Calculated properties

compound & case & functional & result \\
\hline
alpha-Zr$_{2}$N$_{2}$S(0001) slab & outermost layer half a layer of S, subsurface Zr & DFT (r2SCAN) & S surface-atom displacement along the outward normal, referenced to the slab center -0.19 Å \\
C36 Zn$_{2}$Hf(10$\bar{1}$0) slab & outermost layer half a layer of Zn, subsurface Hf$_{2}$Zn$_{3}$ & DFT (r2SCAN) & Zn surface-atom displacement along the outward normal, referenced to the slab center -0.11 Å \\